Calculated properties

Crystal	Space group	Functional	Result
VPt	Pmma	DFT-r2SCAN	ρλ along the worst axis 25.9 ×10⁻¹⁶ Ω m²
Sr$_{2}$Pd$_{4}$Ga$_{3}$Sb	P$\bar{4}$m2	DFT-r2SCAN	ρλ along the worst axis 45.2 ×10⁻¹⁶ Ω m²
BaCa$_{2}$Zn$_{2}$Ge$_{2}$	R$\bar{3}$m	DFT-r2SCAN	ρλ along the worst axis 165 ×10⁻¹⁶ Ω m²
TbCo9Si2	I41/amd	DFT-r2SCAN	ρλ along the worst axis 22.7 ×10⁻¹⁶ Ω m²; current spin polarization 70 %
YNi$_{3}$Rh$_{2}$	Cmmm	DFT-r2SCAN	ρλ along the worst axis 11.4 ×10⁻¹⁶ Ω m²
NaSr2TeO6	P21/c	DFT-r2SCAN	ρλ along the worst axis 281 ×10⁻¹⁶ Ω m²; current spin polarization -100 %
Zr$_{2}$Au$_{3}$Zn$_{3}$	R3m	DFT-r2SCAN	ρλ along the worst axis 25.3 ×10⁻¹⁶ Ω m²
ZrTiZnAl	P4mm	DFT-r2SCAN	ρλ along the worst axis 29.4 ×10⁻¹⁶ Ω m²; current spin polarization 6 %
Ta$_{5}$Nb$_{4}$Rh$_{2}$	C2/m	DFT-r2SCAN	ρλ along the worst axis 20.1 ×10⁻¹⁶ Ω m²
CaSc$_{5}$	Cm	DFT-r2SCAN	ρλ along the worst axis 139 ×10⁻¹⁶ Ω m²
Hf$_{3}$Zr$_{2}$Mn	Cmmm	DFT-r2SCAN	ρλ along the worst axis 29.7 ×10⁻¹⁶ Ω m²
Sr$_{3}$Zn$_{3}$In	C2/m	DFT-r2SCAN	ρλ along the worst axis 53.8 ×10⁻¹⁶ Ω m²; current spin polarization 5 %
ε-Ni$_{3}$N	-	DFT-r2SCAN	ρλ along the worst axis 20.0 ×10⁻¹⁶ Ω m²
La$_{2}$Ni$_{4}$PdGe$_{3}$	P$\bar{4}$m2	DFT-r2SCAN	ρλ along the worst axis 36.7 ×10⁻¹⁶ Ω m²
Nb3B2	P4/mbm	DFT-r2SCAN	ρλ along the worst axis 17.5 ×10⁻¹⁶ Ω m²
Sc$_{5}$Co$_{2}$Pt	I4/mcm	DFT-r2SCAN	ρλ along the worst axis 37.0 ×10⁻¹⁶ Ω m²; current spin polarization -3 %
V$_{12}$MoAu$_{3}$	Pmmm	DFT-r2SCAN	ρλ along the worst axis 27.5 ×10⁻¹⁶ Ω m²
Sc$_{6}$Sb$_{3}$As$_{2}$Se	C2/m	DFT-r2SCAN	ρλ along the worst axis 35.8 ×10⁻¹⁶ Ω m²
Au2AgGa	P4/mmm	DFT-r2SCAN	ρλ along the worst axis 11.0 ×10⁻¹⁶ Ω m²
9R Cu	-	DFT-r2SCAN	ρλ along the worst axis 7.72 ×10⁻¹⁶ Ω m²
LaY$_{2}$Co$_{2}$	C2/c	DFT-r2SCAN	ρλ along the worst axis 40.4 ×10⁻¹⁶ Ω m²
Pt$_{3}$Bi$_{2}$Sb$_{2}$	P2$_{1}$/c	DFT-r2SCAN	ρλ along the worst axis 26.9 ×10⁻¹⁶ Ω m²
Y$_{12}$Ni$_{5}$Sn	Immm	DFT-r2SCAN	ρλ along the worst axis 35.2 ×10⁻¹⁶ Ω m²
SrAu$_{2}$Al$_{2}$	I4/mmm	DFT-r2SCAN	ρλ along the worst axis 20.4 ×10⁻¹⁶ Ω m²